{"compound": "Mo3C2", "space_group": "Immm", "method": "r2SCAN+rVV10", "total magnetic moment per formula unit [μB]": 0.00}
{"compound": "ReCo₃", "space_group": "P6₃/mmc, No. 194", "method": "HSE06", "remark": "another spin order may be lower", "net moment [μB/formula unit]": 5.80}
{"compound": "Pa₃Mo", "space_group": "Fm3̄m, No. 225", "method": "r2SCAN", "remark": "the magnetic order is undecided", "net magnetic moment [μB per formula unit]": 1.05}
{"compound": "YPdZn", "space_group": "P6̄2m, No. 189", "method": "r2SCAN", "magnetic moment [μB per formula unit]": 0.00}
{"compound": "Mg₂NiZn₃", "space_group": "P6₃/mmc, No. 194", "method": "r2SCAN", "total spin moment [μB per formula unit]": 0.00}
{"compound": "Na₄MgWO₆", "space_group": "C2, No. 5", "method": "r2SCAN", "magnetic moment [μB/formula unit]": 0.00}
{"compound": "vanadium pentoxide", "space_group": "Cmcm, No. 63", "method": "r2SCAN+rVV10", "total magnetization per formula unit [Bohr magnetons]": 0.00}
{"compound": "copper molybdate", "space_group": "Cmcm, No. 63", "method": "r2SCAN+U", "total spin moment per formula unit [μB]": 0.00}